Computed values

Within DD-RSH-CAM, SrZn2Cl5F (Cm) is found to have a theoretical band gap of 8.23 eV.
Within r2SCAN+rVV10, AgInGa4Te8 (C2) is found to have a field gradient Vzz (Ag) of -0.91 ×10²¹ V/m², a field gradient's asymmetry (Ag) of 0.03, a field gradient Vzz (In) of -1.42 ×10²¹ V/m², a field gradient's asymmetry (In) of 0.95, a quadrupole coupling size (In) of 26.5 MHz and a highest NQR line (In) of 4.07 MHz.
Experiment gives ZrSe2 (P-3m1) a density of 5.47 g/cm³. Within r2SCAN+rVV10, ZrSe2 (R-3m) is found to have a shear modulus of 16.7 GPa, a Young's modulus of 42.8 GPa, a Poisson ratio of 0.28, a density of 5.23 g/cm³, a hydrostatic bulk modulus of 26.6 GPa and a universal anisotropy index of 11.
CoRuP4 (P2/m) was studied in DFT-r2SCAN, where its formation energy equals -0.57 eV per atom.
Within DFT-r2SCAN, EuU4N5 (R-3m) is found to have a states at Fermi level with spin-orbit coupling of 0.86 per eV per atom.
Within HSE06 + spin-orbit coupling, Ge/Si0.9375Sn0.0625 on Si(110) is found to have an electron barrier from the first layer into the second of -0.211 eV, a hole barrier from the first layer into the second of 0.816 eV, a theoretical first layer's gap of 0.173 eV and a theoretical second layer's gap of 0.778 eV.
Negative charge carriers (e⁻) in Dy2O2S (P-3m1) was studied in DFT-HSE06, where its Seebeck coefficient at 600 K (doping 1e+18 per cm³) equals -590 μV/K, its Seebeck coefficient at 600 K (doping 1e+19 per cm³) equals -392 μV/K, its Seebeck coefficient at 600 K (doping 1e+20 per cm³) equals -206 μV/K and its Seebeck coefficient at 600 K (doping 1e+21 per cm³) equals -77 μV/K.
Within DFT-PBEsol, NaLi2MoF6 (R-3) is found to have a lowest optical phonon at the zone centre (negative if imaginary) of 110.6 cm⁻¹.
Negative charge carriers (e⁻) in ordered CaSe0.5S0.5 (P4/nmm) was studied in HSE06 + spin-orbit coupling, where its Seebeck coefficient at 900 K (doping 1e+18 per cm³) equals -635 μV/K, its Seebeck coefficient at 900 K (doping 1e+19 per cm³) equals -437 μV/K, its Seebeck coefficient at 900 K (doping 1e+20 per cm³) equals -244 μV/K and its Seebeck coefficient at 900 K (doping 1e+21 per cm³) equals -89 μV/K.
Within DFT-HSE06, the (01-12) surface of SrMn(CO3)2 (R-3) (ending in half a plane of O over C, O, half a plane of O and SrMn, from the bulk band edges) is found to have a surface electron affinity of 1.73 eV.
Within r2SCAN+rVV10 with HSE06 band edges, Fm-3m MnS(100)/Pmc21 AlGaN2(010) [wurtzite (10-10)] is found to have a valence offset (film less substrate) of 1.53 eV and a conduction offset (film less substrate) of -0.04 eV.
A Ru atom occupying a Cd lattice site in rock-salt CdS (1 in 27) was studied in r2SCAN+rVV10 (remark: doubtful), where its net spin moment of the cell equals 0.454 μB and its largest spin moment on one atom equals 0.306 μB.
C10H12I2N2 (P-1) was studied in r2SCAN+rVV10, where its hole mass (at 19° from the normal to the bc plane) equals 2.1 m_e and its hole mass (at 16° from b) equals 23 m_e.
NbNi6Al (P4/mmm) was studied in DFT-r2SCAN, where its electron phonon coupling lambda equals 0.07, its three lowest branches share of lambda equals 26 %, its superconducting temperature equals 0.00 K, its superconducting temperature anisotropic equals 0.00 K, its Sommerfeld coefficient with phonon enhancement equals 3.0 mJ/(K² mol of formula units) and its states of both spins at Fermi level equals 0.15 per eV per atom.
TaCu3Zn2 (P4/mmm) was studied in DFT-r2SCAN, where its states at Fermi level with spin-orbit coupling equals 0.37 per eV per atom and its cohesive energy with spin-orbit coupling equals 3.74 eV/atom.
TiNiPd2 (Cmcm) was studied in DFT-r2SCAN, where its density equals 9.65 g/cm³, its energy above competing phases equals 57 meV/atom, its cohesive energy equals 4.92 eV/atom and its states at Fermi level equals 0.23 per eV per atom.
Within PBEsol+DMFT, CuVO3 (Cmcm) is found to have a largest lasting moment of a d shell in the paramagnet of 0.672 μB, a largest instantaneous moment of a d shell of 1.665 μB and a mass enhancement of the quasiparticles of 1.274.
Within r2SCAN+rVV10, amorphous Al–P–O (27.3 at.% Al, 9.1 at.% P and 63.6 at.% O) (remark: a learned potential made the glass) is found to have a Cahill-Pohl minimum thermal conductivity at 300 K of 1.3 W/(m K), a Cahill-Pohl minimum thermal conductivity at high temperature of 1.6 W/(m K), a longitudinal speed of sound of 6.84 km/s and a transverse speed of sound of 3.86 km/s.
Hf4CAs2N (P-3m1) was studied in DFT-r2SCAN, where its theoretical band gap with spin-orbit coupling equals 0.00 eV.
Within Hartree-Fock, MgVO2 (C2/m) is found to have a net magnetic moment of 0.00 μB per atom.
Within DFT-r2SCAN, BaCuV2O7 (Pnma) (remark: without LO-TO splitting) is found to have a highest zone-center phonon frequency of 1056 cm⁻¹.
SrBi3CuS6 (Pmc21) was studied in DFT-r2SCAN, where its highest polar longitudinal frequency equals 300 cm-1.
La3PdIn11 (P4/mmm) was studied in DFT-r2SCAN, where its electrons per atom (filled shells, In 5s) equals 1.1, its band centre from the Fermi level (filled shells, In 5s) equals -5.31 eV, its electrons per atom (filled shells, In 5p) equals 1.8 and its band centre from the Fermi level (filled shells, In 5p) equals -2.73 eV.
NiPdPtAu (P4mm) was studied in DFT-r2SCAN, where its mean Bader charge (Ni) equals 0.44 e, its mean Bader charge (Pd) equals -0.12 e, its mean Bader charge (Pt) equals -0.27 e and its mean Bader charge (Au) equals -0.05 e.
Ba2As2Se5 (Ima2) was studied in r2SCAN+rVV10, where its energy above hull equals 126 meV/atom, its cohesive energy equals 3.77 eV/atom and its density equals 4.91 g/cm³.
Cu2HgSnTe4 (I-42m) (+2.4% uniaxial strain along [001], other dimensions held) was studied in DFT-HSE06, where its theoretical smallest direct gap equals 0.287 eV.
P63/mmc BN(0001)/Cmme Pb2OClF(001) was studied in r2SCAN+rVV10 with HSE06 band edges, where its valence offset (film less substrate) equals 0.28 eV and its conduction offset (film less substrate) equals 2.47 eV.
Na6CdSi2 (C2/m) was studied in r2SCAN shifted to the HSE06 gap, where its theoretical onset above band gap equals 0.58 eV, its onset of direct absorption at 10 per μm equals 1.16 eV, its direct absorption at 589 nm equals 61 per μm and its efficiency of an ideal solar cell 0.5 μm thick by direct absorption equals 0.6 %.
La6RhIr2Pt (R3) was studied in DFT-r2SCAN, where its shear modulus equals 18.5 GPa, its Young's modulus equals 49.4 GPa, its Poisson ratio equals 0.33, its density equals 8.28 g/cm³, its hydrostatic bulk modulus equals 49.1 GPa and its universal anisotropy index equals 0.13.
Within r2SCAN with HSE06 band edges, an interstitial N atom in hexagonal La2O3 (P-3m1) (in the growth that favours it most) (remark: further charges may be stable) is found to have a formation energy with Fermi level in mid gap of 4.35 eV.
Within DFT-r2SCAN, EuSiTeO6 (P312) is found to have a field gradient Vzz (Eu) of -14.3 ×10²¹ V/m², a field gradient's asymmetry (Eu) of 0.07, a quadrupole coupling size (Eu) of 313 MHz, a highest NQR line (Eu) of 93.9 MHz, a field gradient Vzz (Si) of 0.12 ×10²¹ V/m² and a field gradient's asymmetry (Si) of 0.02.
Within DFT-r2SCAN, a (110)-oriented surface of CeBS3 (Pna21) (outermost layer B, subsurface 2 S) is found to have an outer atoms move out from slab middle (B) of -0.06 Å.